Simulation summary

According to LDA, KNiO2 in I-42d has a total spin moment of 0.00 μB/formula unit.
According to r2SCAN, Ir4PtB2 in R-3m has a net moment of 0.00 μB/formula unit.
At the PBE level, Na4Al3I13 in P-43m shows a total magnetic moment per formula unit of 0.00 μB.
At the r2SCAN level, NpCoB4 in I4/mmm (remark: the magnetic order is undecided) shows a total magnetic moment of 3.70 μB/formula unit.
According to r²SCAN+rVV10, Na7Sb6S13 in R-3 has a magnetic moment per formula unit of 0.00 μB.
At the r2SCAN level, oxyvanite (trivanadium pentoxide) shows a total magnetic moment of 5.00 μB per formula unit.
According to PBE0, cubic SrHfO3 in Pm-3m has a M_tot of 0.00 μB per formula unit.
At the PBE level, V3NiP2 in Pm shows a magnetic moment of 0.00 μB/formula unit.